Computed values

orthorhombic SnGe₄Te₅ (Immm, No. 71) by r2SCAN+rVV10 → EFG tensor eigenvalue Vzz for Sn -4.11 ×10²¹ V/m²
monoclinic FeCsF₃ (C2/c, No. 15) by r2SCAN+U → single-axis rms displacement u_rms (Cs, 0 K) 0.043 Å, single-axis rms displacement u_rms (Fe, 0 K) 0.044 Å, single-axis rms displacement u_rms (F, 0 K) 0.067 Å
TaNbNi2B2 (Amm2) by DFT (r2SCAN) → nearest-neighbour B–B distance 1.79 Å, nearest-neighbour Ni–B distance 2.23 Å, nearest-neighbour Nb–B distance 2.39 Å, nearest-neighbour Ta–B distance 2.39 Å
(131) monoclinic La₆P₅ surface (C2/m, No. 12), La₆P₅-terminated, with La₆P₅ beneath by r2SCAN+rVV10 → work function φ 2.8 eV
Sc3PdGa3 (Cmcm) by DFT (r2SCAN) → calculated bandgap energy 0.0 eV
orthorhombic AlGaSe₃ (Cmc2₁, No. 36) by r2SCAN and r2SCAN+rVV10 → ε_inf 6.80, ε0 − ε∞ 4.07, real part of the refractive index 2.61, linear birefringence 0.440, sub-bandgap reflectance 0.199, electronic part of the polarisability (αel) 18.0 Å³ per formula unit
Al (111) on Si₃N₄ (0001) (β-silicon nitride structure) by r2SCAN+rVV10 with HSE06 band edges → electron barrier height 3.36 eV
YCuS2 (P212121) by DFT (r2SCAN) → vibrational Helmholtz free energy at 50 K 33 meV/atom, vibrational Helmholtz free energy at 100 K 29 meV/atom, vibrational Helmholtz free energy at 200 K 10 meV/atom, vibrational Helmholtz free energy at 298 K -19 meV/atom, vibrational Helmholtz free energy at 600 K -151 meV/atom, vibrational Helmholtz free energy at 1000 K -386 meV/atom
(301̄) monoclinic Sc₃YO₆ surface (P2₁/m, No. 11), terminated by 2 O, with O beneath by DFT (r2SCAN) → energy of occupied surface states above the valence band maximum 0.34 eV, average surface stress (fxx + fyy)/2 (positive in tension) 1.4 N/m
hexagonal Al₂AuCuO₄ (P6̄m2, No. 187), holes in the valence band by r2SCAN + spin-orbit coupling (remark: The undoped crystal's own electrons and holes change the coefficient by 10 μV/K or more up to 10¹⁸ per cm³ at 900 K, and the second set's often at heavier doping and lower temperature too. Those values hang on the gap, and on giving electrons and holes the same relaxation time. r2SCAN usually makes a gap too narrow. HSE06 gives these bands a gap of 2.11 eV) → maximum PF/τ at 300 K 26 ×10¹⁰ W/(m K² s), maximum PF/τ at 600 K 57 ×10¹⁰ W/(m K² s), maximum PF/τ at 900 K 85 ×10¹⁰ W/(m K² s)
crystalline Ru3Sc on amorphous Al2O3 with 7 O/nm² between them by DFT (r2SCAN) (remark: a learned potential made the glass; this method failed its lab check) → WF_eff 4.694 eV
orthorhombic Al₂CaSe₄ (Cccm, No. 66) by r2SCAN+rVV10 → vibrational Helmholtz free energy at 50 K 35 meV/atom, vibrational Helmholtz free energy at 100 K 31 meV/atom, vibrational Helmholtz free energy at 200 K 12 meV/atom, vibrational Helmholtz free energy at 298 K -18 meV/atom, vibrational Helmholtz free energy at 600 K -150 meV/atom, vibrational Helmholtz free energy at 1000 K -384 meV/atom
cubic In₄Cu (Im3̄m, No. 229) by DFT (r2SCAN) → atomic volume 24 Å³ per atom
monoclinic UCa₂Na₃S₆ (C2/m, No. 12) by DFT (r2SCAN) → heat of formation -1.9 eV per atom
Ag(001) on Na2O(111) (antifluorite structure) by r2SCAN+rVV10 with HSE06 band edges → electron barrier height 2.44 eV
CaMg7Zn5 (Imm2) by DFT (r2SCAN) → unscreened plasma energy of the conduction electrons 5.18 eV, smallest principal Drude plasma energy ħω_p 4.86 eV, first (lowest) plasmon energy 11.44 eV, plasmonic figure of merit −ε′/ε″ at 633 nm 1.1, solar absorptance αs (opaque) 20 %, luminous transmittance of a 10 nm thick film 18 %
(0001) hexagonal VNb₄S₈ surface (P6₃/mmc, No. 194), terminated by half a layer of V, with 4 S beneath by DFT (r2SCAN) → work function φ 4.3 eV
rhombohedral Co₁₆TiLa₂ (R3m, No. 160) by r2SCAN + spin-orbit coupling → orbital magnetic moment of titanium with spins along c -0.018 μ_B
tetragonal Fe₅NbTi₂B₂ (P4/mbm, No. 127) by DFT (r2SCAN) → density of electronic states at εF 0.42 per eV per atom
cubic Fe₂SiO₄ (Fd3̄m, No. 227), temperature: 300 by Boltzmann equation in PET-OMat, on a structure that the potential relaxed and DFT didn't → mean phonon thermal conductivity κph at 300 K from the Peierls-Boltzmann equation with a learned interatomic potential 11.66 W/m·K, largest eigenvalue of the κl tensor at 300 K (MLIP + BTE) 11.66 W/m·K, phonon thermal conductivity κph in the direction where it is lowest, from the Boltzmann equation with an ML potential at 300 K 11.66 W/m·K, highest-to-lowest directional ratio of lattice thermal conductivity κl at 300 K obtained by solving the BTE with a machine learning potential (MLP) 1.00, direction-averaged LTC in the isotopically pure limit at 300 K (MLP-based phonon BTE) 11.71 W/m·K, average phonon broadening relative to mode frequency at 300 K from the BTE with a machine-learning force field 1.44 %; vs experiment: Fe2SiO4 (fayalite, Pnma): thermal conductivity = 3.16 W/(m K) (293 K)
triclinic C₁₀H₂₀CuN₂O₄ (P1, No. 1) by hybrid DFT (HSE06) → calculated bandgap energy 4.1 eV
hexagonal V₃AuAg₂S₆ (P6̄2m, No. 189) by DFT (r2SCAN) → Ag 4d contribution to N(EF) in states per eV per Ag atom 0.002, Au 5d contribution to N(EF) in states per eV per Au atom 0.005, V 3d contribution to N(EF) in states per eV per V atom 0.20, S 3p contribution to N(EF) in states per eV per S atom 0.015
P42/mnm SnO2(101) on Pnma GeSe(100) by r2SCAN+rVV10 → separation work 0.55 J m-2, minimum interfacial distance 2.04 Å, interface dipole 0.69 eV
tetragonal Ni₂CaGe₂ (I4/mmm, No. 139) by DFT (PBEsol) → atomic volume 16 Å³ per atom
(111) orthorhombic Co₂ZrSi₂ surface (Pbcm, No. 57) by DFT (r2SCAN) → surface energy γ 2.0 J m-2
tetragonal CdLi₂SiTe₄ (I4̄2m, No. 121) by DFT-LDA → calculated bandgap energy 1.2 eV
hexagonal Nb₄TaN₅ (P6̄m2, No. 187) by PET-MAD-S 1.6 (machine-learned potential) → elastic stiffness c44 204.8 GPa, VRH Poisson's ratio 0.195, polycrystalline P-wave velocity 7.571 km s⁻¹, transverse elastic wave velocity in the polycrystal 4.659 km s⁻¹, elastic Debye temperature θD 690.1 K
tetradymite (Bi₂Te₂S) (R3̄m, No. 166), N_{S}, in the growth limit that most favours this defect by r2SCAN+rVV10 with HSE06 band edges → formation energy (EF = Eg/2) 3.31 eV
orthorhombic Pt₂PdB (Imma, No. 74) by DFT (r2SCAN) → ⟨ε2^inter⟩ (800–2500 nm) 36
InP (100) covered by BeO (101̄0) by r2SCAN+rVV10 → separation work 0.80 J m-2, minimum interfacial distance 2.22 Å, interface dipole -0.20 eV
triclinic In₇Mg₁₆Cu₈AgSe₃₂ (P1, No. 1) by r2SCAN+rVV10 → heat of formation -0.9 eV per atom
orthorhombic Al₃Cu₂CoZrSc₂ (Amm2, No. 38) by DFT (r2SCAN) → bulk elastic modulus 115 GPa